* AlP(110) [F-43m]/Si(110) [Fd-3m] heterostructure: r2SCAN+rVV10 with HSE06 band edges band offset VBM(AlP) − VBM(Si) -1.14 eV; vs experiment: the interface of AlP with Si: valence band offset = 1.35 eV (Si's edge is the higher)
* Na3AmI6 in C2: r2SCAN+rVV10 convex hull distance ΔE_hull 19 meV atom⁻¹, cohesive energy 2.88 eV/atom, density 4.68 g cm⁻³, formation energy per atom including spin-orbit coupling -1.403 eV/atom
* pseudowollastonite-type BaGeO3, Ba self-interstitial: r2SCAN with HSE06 band edges (remark: further charges may be stable) unpaired-electron count n_unp at a net charge of +2 0.00, unpaired-electron count n_unp at a net charge of +1 1
* 1T-SnS2, for T = 300 K: r2SCAN+rVV10 median MFP of heat-carrying phonons 64 nm, median group speed of heat-conducting phonon modes 3.1 km/s, median lifetime of heat-carrying phonons 18 ps
* GaAlNP in P3m1: MS-B86bl formation energy from the elements -0.3 eV/atom
* MgSn in Pm-3m: DFT-r2SCAN density 4.986 g cm⁻³, mean nearest-neighbour (NN) spacing 3.139 angstrom, lattice parameter along the a axis 3.625 angstrom, avg. NN distance at the Mg site (8 neighbors) 3.139 angstrom
* (H3O)Fe(AsF6)2F in Pnma: r2SCAN+U+rVV10 3d orbital population per Fe atom (occupied states) 6.1, centre of gravity of the occupied Fe 3d states with respect to the top of the valence band -3.01 eV, 1s orbital population per H atom (occupied states) 0.3, centre of gravity of the occupied H 1s states with respect to the top of the valence band -10.69 eV, 4s orbital population per As atom (occupied states) 0.6, centre of gravity of the occupied As 4s states with respect to the top of the valence band -12.07 eV
* Hf3SnN2 in P63/mmc, (10-10) surface: DFT-r2SCAN γ_surf 1.6 J m⁻²
* Sr3Lu4O9 in R3: DFT-r2SCAN powder SHG coefficient 1.40 pm/V, max. d_SHG (all polarizations parallel) 2.00 pm/V, Miller's ratio 0.069 pm/V
* Sc8InAl2 in Immm: DFT-r2SCAN 3p orbital population per Al atom (occupied states) 2.9, aluminum 3p band centre (filled states only, Fermi level at zero) -1.88 eV
* Te in R-3m: r2SCAN+rVV10 reflectance at 450 nm 97 %, reflectance at 550 nm 97 %, reflectance at 633 nm 98 %, reflectance at 650 nm 98 %
* Rh5Ga3 in Cmmm: DFT-r2SCAN PDOS(E_F) of rhodium 4d orbitals per eV per atom of Rh 0.74, PDOS(E_F) of gallium 4s orbitals per eV per atom of Ga 0.047, PDOS(E_F) of gallium 4p orbitals per eV per atom of Ga 0.13